First-principles data

| Compound | Symmetry | Functional | Remark | net magnetization [μB per atom] | measured |
|---|---|---|---|---|---|
| AlBa$_{2}$SbO$_{6}$ | P$\bar{3}$m1 | r²SCANh | - | 0.00 | - |
| Sr$_{3}$KF$_{6}$ | R$\bar{3}$m | rev-vdW-DF2 | - | 0.00 | - |
| AlCuSe$_{2}$ | Pna2$_{1}$ | DFT-r2SCAN | - | 0.00 | - |
| cubic sodium tungsten bronze (WNaO$_{3}$) | - | r²SCAN+rVV10 | - | 0.00 | - |
| orthorhombic MnCoSi | Pnma | DFT-PBE | - | 1.16 | - |
| NiPaP | P6$_{3}$/mmc | DFT-r2SCAN | - | 0.00 | - |
| NiPrBaO$_{4}$ | Cmmm | DFT-r2SCAN | 4f moments left out | 0.00 | - |
| NaCs$_{2}$I | R$\bar{3}$m | DFT-HSE06 | - | 0.00 | - |
| PdLi$_{3}$H$_{4}$ | P$\bar{6}$m2 | DFT-PBEsol | - | 0.00 | - |
| ordered Na$_{0.5}$Li$_{0.5}$LuO$_{2}$ | R3m | DFT-HSE06 | - | 0.00 | - |
| ZrLu$_{2}$S$_{4}$ | Cmmm | DFT-r2SCAN | - | 0.00 | - |
| Sn$_{7}$Sc$_{2}$ | Pmmn | DFT-r2SCAN | - | 0.00 | - |
| Fe$_{3}$Sr$_{2}$Ba$_{3}$O$_{12}$ | P1 | r²SCAN+U | - | 0.00 | - |
| PtSmGe | Pnma | DFT-r2SCAN | 4f moments left out | 0.00 | - |
| Zn$_{2}$AuPt$_{2}$Cr | P4mm | DFT-PBE | - | 0.00 | - |
| Li2BeF4 | Cmcm | r²SCAN+rVV10 | - | 0.00 | - |
| LiSi$_{4}$C$_{2}$N$_{3}$ | C222$_{1}$ | DFT-r2SCAN | - | 0.00 | - |
| CrNa$_{2}$O$_{4}$ | I$\bar{4}$2d | DFT-r2SCAN | - | 0.00 | - |
| PbAu$_{3}$Rb$_{3}$Te | R3m | r²SCAN+rVV10 | - | 0.00 | - |
| SnCuHoCl$_{6}$ | P3 | DFT-r2SCAN | 4f moments left out | 0.00 | - |
| beta-PbTeO$_{3}$ | - | r²SCAN+rVV10 | - | 0.00 | - |
| CsIn2F7 | Cmmm | DFT-r2SCAN | - | 0.00 | - |
| InBaO$_{2}$Cl | P$\bar{6}$m2 | DFT-r2SCAN | - | 0.00 | - |
| Zr$_{2}$MnNS$_{2}$ | P$\bar{3}$m1 | r²SCAN+rVV10 | - | 0.79 | - |
| cubic Cr$_{2}$CuO$_{4}$ | - | DFT-PBE | - | 0.71 | Cr2CuO4 (spinel): saturation moment per atom = 0.103 μB (4 K) |
| Sr2MnReO6 | C2/m | DFT-r2SCAN | - | 0.00 | Sr2MnReO6 (double perovskite, P21/c): saturation moment per atom = 0.28 μB (4.2 K, at 5 T) |
| AgHSe | Ama2 | DFT-r2SCAN | - | 0.00 | - |
| Co$_{2}$Cs$_{2}$O$_{5}$ | C2 | r²SCAN+U | - | 0.00 | - |
| NbRbO$_{3}$ | P4mm | r²SCANh | - | 0.00 | - |
| NbBa$_{2}$Li$_{3}$N$_{4}$ | C2/c | r²SCANh | - | 0.00 | - |
| ZrLi$_{2}$Br$_{6}$ | P$\bar{3}$1m | rev-vdW-DF2 | - | 0.00 | - |
| WLiRbO$_{4}$ | I$\bar{4}$ | DFT-r2SCAN | - | 0.00 | - |